Formula; Space group; Case; Theory; Remark; Result; experiment
PbS2; Pa-3; -; DFT (PBEsol); doubtful; "average high-frequency dielectric constant 10.62; direction-averaged n(0) 3.259"; -
ZnHfS2O; Cc; -; r²SCAN+D3(BJ)-ATM; -; "average high-frequency dielectric constant 7.033; direction-averaged n(0) 2.652"; -
ordered AlSb0.5As0.5; P-421m, No. 113; m/n superlattice, m = 2, n = 2; DFT (PBEsol); doubtful; "average high-frequency dielectric constant 10.55; direction-averaged n(0) 3.248"; -
Rb2K2Na4SeS3; I4mm, No. 107; -; DFT (r2SCAN); -; "average high-frequency dielectric constant 3.342; direction-averaged n(0) 1.828; birefringence Δn (n_e − n_o) 0.003"; -
GaAl5N5Sb; R3; -; DFT (PBEsol); doubtful; "average high-frequency dielectric constant 7.489; direction-averaged n(0) 2.737"; -
NaAcSeTe; R3m, No. 160; -; r²SCAN+D3(BJ); -; "average high-frequency dielectric constant 5.448; direction-averaged n(0) 2.334; birefringence Δn (n_e − n_o) -0.215"; -
YSeF; P4/nmm; -; DFT (PBEsol); doubtful; "average high-frequency dielectric constant 7.150; direction-averaged n(0) 2.674"; -
ZnSiN2; I-42d; -; r²SCAN+D3(BJ); -; "average high-frequency dielectric constant 4.848; direction-averaged n(0) 2.202; birefringence Δn (n_e − n_o) -0.032"; ZnSiN2 (Pna21): refractive index = 2.18 (film, at 676.4 nm, in the basal plane, TM guided mode, assumed to be n_y)
ScSbSe3; P21/m, No. 11; -; N12; doubtful; "average high-frequency dielectric constant 13.07; direction-averaged n(0) 3.615"; -
Pb4CdTe5; R-3m, No. 166; -; DFT (PBEsol); doubtful; "average high-frequency dielectric constant 28.81; mean κ_lat (T = 300 K) 1.163 W m-1 K-1; lattice thermal conductivity perpendicular to the c axis at 300 K 1.106 W m-1 K-1; c-axis lattice thermal conductivity at 300 K 1.278 W m-1 K-1; mean κ_lat of the monoisotopic crystal at T = 300 K 1.165 W m-1 K-1; direction-averaged n(0) 5.367"; -
CuZn2AlS4; I-42m, No. 121; -; r²SCAN+D3(BJ)-ATM; -; "average high-frequency dielectric constant 5.729; direction-averaged n(0) 2.393; birefringence Δn (n_e − n_o) -0.010"; -
KAlSe2; I-42d; -; DFT (r2SCAN); -; "average high-frequency dielectric constant 4.239; direction-averaged n(0) 2.059; birefringence Δn (n_e − n_o) -0.064"; -
CsB2NbO6; R-3m, No. 166; -; AM05; -; "average high-frequency dielectric constant 3.653; direction-averaged n(0) 1.911; birefringence Δn (n_e − n_o) -0.333"; -
HfZrO2Se2; Pmm2, No. 25; -; DFT (LDA); doubtful; "average high-frequency dielectric constant 10.41; direction-averaged n(0) 3.226"; -
LiAg2Cl3; Cmcm, No. 63; -; DFT (PBEsol); doubtful: it relaxed to a cell whose proportions differ from the given one's by over 8%; "average high-frequency dielectric constant 4.610; threshold energy for strong absorption (10 per micrometer) 3.470 eV; power reflection coefficient at 589 nm 15.73 %; n at 589 nm 2.314; k (589 nm) 0.000; n at 193 nm 1.982"; -
scheelite-type YAsO4; -; -; AK13; -; "average high-frequency dielectric constant 3.570; direction-averaged n(0) 1.889; birefringence Δn (n_e − n_o) -0.037"; -
ordered MgSe0.25Te0.75; I-42m, No. 121; biaxial ε_∥ = +0.8%, (001) plane; r²SCAN+D4; -; "average high-frequency dielectric constant 4.827; direction-averaged n(0) 2.197; birefringence Δn (n_e − n_o) -0.003"; -
KRbNa2ZrTe4; P2, No. 3; -; DFT (PBEsol); -; "average high-frequency dielectric constant 4.359; direction-averaged n(0) 2.088"; -
Cs2KLa3Te6; C2/m, No. 12; -; DFT (PBEsol); -; "average high-frequency dielectric constant 6.341; direction-averaged n(0) 2.518"; -
ZrTiN2O; Fmm2, No. 42; -; DFT (r2SCAN); -; "average high-frequency dielectric constant 6.461; direction-averaged n(0) 2.542"; -
Ca3As2; P-3m1, No. 164; -; DFT (PBEsol); doubtful; "average high-frequency dielectric constant 8.653; direction-averaged n(0) 2.942"; -
MgCdHgTe3; Imm2, No. 44; -; DFT (PBEsol); doubtful; "average high-frequency dielectric constant 9.322; mean κ_lat (T = 300 K) 1.560 W m-1 K-1; mean κ_lat of the monoisotopic crystal at T = 300 K 1.574 W m-1 K-1; direction-averaged n(0) 3.053"; -
CdMg2Te3; Imm2, No. 44; -; DFT (PBEsol); -; "average high-frequency dielectric constant 6.437; direction-averaged n(0) 2.537"; -
KAuSe2O8; P-1, No. 2; -; DFT (r2SCAN); doubtful: the cell's symmetry or starting geometry may have kept it from a lower structure; average high-frequency dielectric constant 2.937; -
Ca4PSbBr2; P2/m, No. 10; -; DFT (r2SCAN); doubtful; "average high-frequency dielectric constant 5.498; direction-averaged n(0) 2.345"; -
GaSbSSe3; P1, No. 1; -; DFT (PBEsol); doubtful; "average high-frequency dielectric constant 9.344; direction-averaged n(0) 3.057"; -
NaLaRuH6; F-43m, No. 216; -; DFT (LDA); -; "average high-frequency dielectric constant 5.543; direction-averaged n(0) 2.354; birefringence Δn (n_e − n_o) 0.000"; -
Sc4Se3STe2; C2, No. 5; (010) in-plane biaxial strain of +2%, no out-of-plane cell relaxation; DFT (PBEsol); doubtful; "average high-frequency dielectric constant 11.31; direction-averaged n(0) 3.363"; -
Rb2SiSe3; P-1; -; DFT (r2SCAN); -; "average high-frequency dielectric constant 3.608; direction-averaged n(0) 1.900"; -
SrClBr; R-3m, No. 166; biaxial ε_∥ = -1%, (11-20) plane; r²SCAN+D3(BJ)-ATM; -; "average high-frequency dielectric constant 2.945; direction-averaged n(0) 1.716"; -
CuBiO2; C2/m, No. 12; -; DFT (PBEsol); doubtful; "average high-frequency dielectric constant 6.922; direction-averaged n(0) 2.631"; -
CsInCl3; R-3, No. 148; -; DFT (r2SCAN); -; "average high-frequency dielectric constant 3.536; direction-averaged n(0) 1.880"; -